Computed values

triclinic C14H20ClIrN2S (P-1) was studied in r2SCAN+rVV10, where its m*_DOS (electrons) equals 15 m_e, its conduction band effective density of states Nc at 300 K equals 1.4e+21 cm^-3, its energy distance from the lowest conduction band to the next equals 0.01 eV, its effective hole mass equals 8.9 m_e, its valence band DOS mass equals 7.8 m_e and its valence band effective density of states Nv at 300 K equals 5.5e+20 cm^-3.
Bi2ZnTiO6 (P4mm) was studied in r2SCAN+rVV10, where its m*_DOS (electrons) equals 0.42 m_e, its conduction band effective density of states Nc at 300 K equals 6.8e+18 cm^-3, its energy distance from the lowest conduction band to the next equals 0.17 eV, its effective hole mass equals 1.2 m_e, its valence band DOS mass equals 2.4 m_e and its valence band effective density of states Nv at 300 K equals 9.2e+19 cm^-3.
Within r2SCAN+U, CrHfSnO6 (P-31c) is found to have a m*_DOS (electrons) of 0.87 m_e, a conduction band effective density of states Nc at 300 K of 2e+19 cm^-3, a spacing of the two lowest conduction bands in the spin channel of the CBM of 0.09 eV, an energy offset to the CBM of the other spin channel of 1.98 eV, an effective hole mass of 3.3 m_e and a valence band DOS mass of 7.0 m_e.
Within r2SCAN meta-GGA, tetragonal KClF (I4/mmm) is found to have a m*_DOS (electrons) of 2.4 m_e, a conduction band effective density of states Nc at 300 K of 9.3e+19 cm^-3, an energy distance from the lowest conduction band to the next of 2.95 eV, an effective hole mass of 3.0 m_e, a valence band DOS mass of 10 m_e and a valence band effective density of states Nv at 300 K of 8.1e+20 cm^-3.